First-principles data

GaInZnTe4 (I-4, No. 82), gap: own, wavelength: 589, thickness: 500 by r²SCAN => calculated energy of the absorption threshold above the fundamental gap 0.05 eV, calculated Kane parameter Ep for the transition across the lowest direct bandgap 5.52 eV, refractive index at a wavelength of 589 nm 3.39, birefringence at 589 nm 0.054
orthorhombic GeS (Pnma) by an independent-particle absorption spectrum (r2SCAN+D4, shifted to HSE06's gap) => calculated energy of the absorption threshold above the fundamental gap 0.70 eV, birefringence at 589 nm 0.171, refractive index at a wavelength of 589 nm 3.66; vs measured: refractive index 3.267 (at 589 nm)